| compound | symmetry | theory | remark | result |
|---|---|---|---|---|
| rock-salt lithium bromide | #225 | SCAN | - | cell volume V (8 atoms) 164.7 Å³; volume per atom 20.58 Å³ |
| tetragonal PdNiSn4 intermetallic | #123 | AM05 | - | volume of the conventional unit cell (6 atoms) 126.1 Å³; volume per atom 21.01 Å³ |
| tetragonal Au6CuIn2 intermetallic | #136 | r2SCAN | - | unit cell volume 317.6 Å³; number of atoms in the cell 18 |
| Mg2HgZn2Te5 | I-4m2 | HSE06 | - | unit cell volume (20 atoms) 641.1 Å³; volume per atom 32.05 Å³ |
| cubic LuYH3 (lutetium yttrium hydride) | #227 | r2SCAN | - | volume of the conventional unit cell (80 atoms) 1060 Å³ |
| rhombohedral Y2Ni16Zn intermetallic | #160 | r2SCAN | - | cell volume V (hexagonal axes) 703.9 Å³; number of formula units Z 3 |
| CsAlF4 | I-4m2 | RPBE | - | volume of the conventional unit cell 287.1 Å³; number of atoms in the cell 12 |
| rhombohedral HgIn intermetallic | #166 | r2SCAN | - | unit cell volume (hexagonal axes) 155.3 Å³; number of formula units Z 3 |
| rhombohedral RbMoCl6 (rubidium molybdenum chloride) | #166 | SevenNet-0 (machine-learned potential) | doubtful: it relaxed to a cell whose proportions differ from the given one's by over 8% | unit cell volume (hexagonal axes) 762.7 Å³; number of formula units Z 3 |
| tetragonal barium disulfide | #139 | SevenNet-l3i5+D3(BJ) (machine-learned potential) | - | unit cell volume (Z = 2) 161.9 Å³; volume per atom 26.98 Å³ |
| hexagonal magnesium hydroxide chloride | #186 | HSE06+D3 | - | unit cell volume (Z = 2) 98.24 Å³ |
| hexagonal AlAsBN | #187 | revPBE+D3(BJ) | - | cell volume 57.54 Å³; number of formula units Z 1 |
| tetragonal BaNd2Co2Si2 (barium neodymium cobalt silicide) | #139 | r2SCAN+rVV10 | - | volume of the conventional unit cell (14 atoms) 350.3 Å³ |
| orthorhombic CNTaW | #31 | PBEsol | - | unit cell volume (8 atoms) 82.53 Å³ |
| monoclinic YScGe2 (yttrium scandium germanide) | #6 | HSE12 | - | cell volume 83.28 Å³; number of formula units Z 1 |
| monoclinic Pd8ZnIn2 intermetallic | #12 | PET-OMat-S (machine-learned potential) | - | unit cell volume (Z = 2) 354.9 Å³ |
| PbHgSe2 | Pmc21 | HSE06 | - | conventional cell volume 270.9 Å³; number of formula units Z 2 |
| V3Mn4C5 | P-3m1 | r2SCAN | - | cell volume V 115.6 Å³; number of atoms in the cell 12; volume per atom 9.630 Å³ |
| rhombohedral Al3In2P3Sb2 | #160 | PBEsol | - | unit cell volume (hexagonal axes) 768.1 Å³; number of formula units Z 3; volume per atom 25.60 Å³ |
| CsCl-type CaHg | #221 | r2SCAN+rVV10 | - | cell volume V 51.84 Å³; number of atoms in the cell 2; volume per atom 25.92 Å³ |
| orthorhombic NbIn5Al intermetallic | #63 | r2SCAN | - | cell volume (140 atoms) 3291 Å³ |
| tetragonal Sr2ScRuO6 (strontium scandium ruthenium oxide) | #87 | r2SCAN | - | volume of the conventional unit cell 253.2 Å³; number of atoms in the cell 20; volume per atom 12.66 Å³ |
| rhombohedral BrKO3 | #160 | r2SCAN+D3(BJ) | - | volume of the unit cell (hexagonal axes, Z = 3) 246.1 Å³ |
| AlB2-type titanium diboride | #191 | r2SCAN | - | cell volume 25.53 Å³; number of atoms in the cell 3 |
| hexagonal NiCu3 intermetallic | #187 | PBEsol | - | volume of the conventional unit cell (4 atoms) 44.14 Å³ |
| AuCuSn2 | P-3m1 | PET-OMAD-S (machine-learned potential) | - | cell volume (Z = 1) 81.12 Å³ |
| orthorhombic GdPd2Si2 (gadolinium palladium silicide) | #69 | SevenNet-0 (machine-learned potential) | - | unit cell volume (Z = 4) 348.9 Å³; volume per atom 17.44 Å³ |
| orthorhombic Zr2V3Co intermetallic | #38 | r2SCAN | - | unit-cell volume (24 atoms) 379.7 Å³ |
| rhombohedral YbAgAl2 intermetallic | #166 | r2SCAN | - | cell volume (hexagonal axes, Z = 9) 701.6 Å³ |
| trigonal VMoN2 (vanadium molybdenum nitride) | #164 | MACE-MPA-0 (machine-learned potential) | - | unit cell volume (4 atoms) 38.10 Å³ |
| cubic Ba4SrPa3O12 (barium strontium protactinium oxide) | #229 | r2SCAN | - | unit cell volume 722.0 Å³; number of atoms in the cell 40; volume per atom 18.05 Å³ |
| Sr2Ac2S5 | Cmce | r2SCAN+rVV10 | - | cell volume 960.8 Å³; number of atoms in the cell 36 |